AuCuIn2Te4 in I-4 was studied in r2SCAN+D3(BJ), where its cell volume V equals 499.7 Å³ and its number of formula units Z equals 2.

Within BLYP, tetragonal Ga2CuV in P4/mmm is found to have a cell volume V of 58.41 Å³ and a number of formula units Z of 1.

Within DFT (r2SCAN), monoclinic Ta5HfC6 in C2/m is found to have a cell volume V of 271.0 Å³ and a number of formula units Z of 2.

Within MACE-MPA-0 (machine-learned potential), tetragonal SnMgCu2S4 in I-4 is found to have a cell volume V (Z = 2) of 338.0 Å³.

β-MnB was studied in RPBE, where its cell volume V equals 68.16 Å³, its number of formula units Z equals 4 and its volume per atom equals 8.520 Å³.

Within DFT (LDA), cubic ZnMg3O4 in Pm-3m is found to have a cell volume V of 72.82 Å³ and a number of formula units Z of 1.

Within optB88-vdW, tetragonal AuCl in I4/mmm is found to have a cell volume V (Z = 4) of 174.8 Å³.

tetragonal CoVGe2 in P4/nmm was studied in DFT (r2SCAN), where its cell volume V equals 107.5 Å³ and its number of atoms in the cell equals 8.